DFT results

Crystal  Space group  Functional  Result
W₂Al₅  No. 127  r²SCAN  energy above hull 105 meV/atom; cohesive energy 4.93 eV/atom; states at Fermi level 0.41 per eV per atom; unenhanced Sommerfeld coefficient 6.79 mJ/(mol K²); density 7.36 g/cm³; formation energy with spin-orbit coupling -0.081 eV/atom
AgAuF₄  No. 70  r²SCAN  vibrational entropy (50 K) 32.4 J/(mol K); vibrational entropy (100 K) 76.2 J/(mol K); vibrational entropy (200 K) 144.6 J/(mol K); vibrational entropy (298 K) 193.8 J/(mol K); vibrational entropy (600 K) 290.4 J/(mol K); vibrational entropy (1000 K) 365.4 J/(mol K)